DFT results

Ba(OH)₂·H₂O (Pmc2₁) by r²SCAN and r²SCAN+rVV10 → largest electro-optic tensor element rij 0.69 pm/V, largest EO figure of merit n³r 3.03 pm/V, highest n³r normalized by the relative permittivity in the field direction 0.40 pm/V